Computed values

compound & symmetry & functional & result \\
\hline
MgZn$_2$Te$_3$ & No. 9 & r²SCAN+rVV10 & Mg rms displacement from equilibrium along a, ⟨u_a²⟩^(1/2), at 298 K 0.132 Å; root mean square displacement (RMSD) of Mg along the crystallographic b axis at 298 K 0.132 Å; rms vibrational amplitude of magnesium in the c direction at 298 K 0.136 Å; Zn rms displacement from equilibrium along a, ⟨u_a²⟩^(1/2), at 298 K 0.130 Å; root mean square displacement (RMSD) of Zn along the crystallographic b axis at 298 K 0.130 Å; rms vibrational amplitude of zinc in the c direction at 298 K 0.131 Å \\
Gd7LuO12 & I212121 & r²SCAN & Gd rms displacement from equilibrium along a, ⟨u_a²⟩^(1/2), at 298 K 0.065 Å; root mean square displacement (RMSD) of Gd along the crystallographic b axis at 298 K 0.065 Å; rms vibrational amplitude of gadolinium in the c direction at 298 K 0.065 Å; Lu rms displacement from equilibrium along a, ⟨u_a²⟩^(1/2), at 298 K 0.063 Å; root mean square displacement (RMSD) of Lu along the crystallographic b axis at 298 K 0.062 Å; rms vibrational amplitude of lutetium in the c direction at 298 K 0.063 Å \\
Mg$_2$Te$_3$O$_8$ & No. 15 & r²SCAN & O rms displacement from equilibrium along a, ⟨u_a²⟩^(1/2), at 298 K 0.100 Å; root mean square displacement (RMSD) of O along the crystallographic b axis at 298 K 0.101 Å; rms vibrational amplitude of oxygen in the c direction at 298 K 0.092 Å \\
KLiYF$_5$ & No. 14 & r²SCAN & Y rms displacement from equilibrium along a, ⟨u_a²⟩^(1/2), at 298 K 0.078 Å; root mean square displacement (RMSD) of Y along the crystallographic b axis at 298 K 0.085 Å; rms vibrational amplitude of yttrium in the c direction at 298 K 0.078 Å; F rms displacement from equilibrium along a, ⟨u_a²⟩^(1/2), at 298 K 0.108 Å; root mean square displacement (RMSD) of F along the crystallographic b axis at 298 K 0.124 Å; rms vibrational amplitude of fluorine in the c direction at 298 K 0.110 Å \\
K$_2$CuF$_4$ & No. 64 & r²SCAN & K rms displacement from equilibrium along a, ⟨u_a²⟩^(1/2), at 298 K 0.109 Å; root mean square displacement (RMSD) of K along the crystallographic b axis at 298 K 0.143 Å; rms vibrational amplitude of potassium in the c direction at 298 K 0.143 Å; Cu rms displacement from equilibrium along a, ⟨u_a²⟩^(1/2), at 298 K 0.097 Å; root mean square displacement (RMSD) of Cu along the crystallographic b axis at 298 K 0.094 Å; rms vibrational amplitude of copper in the c direction at 298 K 0.094 Å \\
farringtonite-type MgCo$_2$(PO$_4$)$_2$ & - & r²SCAN+U & Mg rms displacement from equilibrium along a, ⟨u_a²⟩^(1/2), at 298 K 0.079 Å; root mean square displacement (RMSD) of Mg along the crystallographic b axis at 298 K 0.079 Å; rms vibrational amplitude of magnesium in the c direction at 298 K 0.085 Å; Co rms displacement from equilibrium along a, ⟨u_a²⟩^(1/2), at 298 K 0.082 Å; root mean square displacement (RMSD) of Co along the crystallographic b axis at 298 K 0.075 Å; rms vibrational amplitude of cobalt in the c direction at 298 K 0.083 Å \\
Zr$_5$Sn$_3$P & No. 193 & r²SCAN & rms vibrational amplitude of zirconium in the c direction at 298 K 0.072 Å; r.m.s. amplitude of thermal vibration of Zr transverse to the c-axis at T = 298 K 0.068 Å; rms vibrational amplitude of tin in the c direction at 298 K 0.081 Å; r.m.s. amplitude of thermal vibration of Sn transverse to the c-axis at T = 298 K 0.066 Å; rms vibrational amplitude of phosphorus in the c direction at 298 K 0.072 Å; r.m.s. amplitude of thermal vibration of P transverse to the c-axis at T = 298 K 0.074 Å \\
AuSr$_{2}$N & R-3m & r²SCAN & rms vibrational amplitude of strontium in the c direction at 298 K 0.135 Å; r.m.s. amplitude of thermal vibration of Sr transverse to the c-axis at T = 298 K 0.100 Å; rms vibrational amplitude of gold in the c direction at 298 K 0.109 Å; r.m.s. amplitude of thermal vibration of Au transverse to the c-axis at T = 298 K 0.270 Å; rms vibrational amplitude of nitrogen in the c direction at 298 K 0.133 Å; r.m.s. amplitude of thermal vibration of N transverse to the c-axis at T = 298 K 0.099 Å \\